{"formula": "Ga3AsSb2", "sg": "P3m1", "xc": "LDA", "unit-cell volume [Å³]": 158.0, "number of atoms in the cell": 6, "volume per atom [Å³]": 26.33}
{"formula": "triclinic HgGaBr4", "sg": "P-1", "xc": "HSE06+D3", "unit-cell volume (12 atoms) [Å³]": 406.2, "volume per atom [Å³]": 33.85}
{"formula": "tetragonal thulium orthovanadate (TmVO4)", "sg": "I4_1/a", "xc": "r2SCAN", "unit-cell volume (Z = 4) [Å³]": 272.2}
{"formula": "tetragonal Fe4Pt5Ni", "sg": "P4/mmm", "xc": "EAM (force field)", "unit-cell volume [Å³]": 127.9, "number of atoms in the cell": 10, "volume per atom [Å³]": 12.79}
{"formula": "trigonal YTi2Al9", "sg": "P-3m1", "xc": "LDA", "unit-cell volume [Å³]": 191.8, "number of atoms in the cell": 12}
{"formula": "orthorhombic Sr7Cu24CdO32", "sg": "Cmmm", "xc": "r2SCAN+U", "unit-cell volume [Å³]": 1676, "number of formula units Z": 2}
{"formula": "orthorhombic Y4Ni3Zn", "sg": "Pmm2", "xc": "r2SCAN", "unit-cell volume [Å³]": 166.5, "number of atoms in the cell": 8, "volume per atom [Å³]": 20.81}
{"formula": "trigonal Cu6CdZn5", "sg": "P-3m1", "xc": "r2SCAN", "unit-cell volume (12 atoms) [Å³]": 156.5}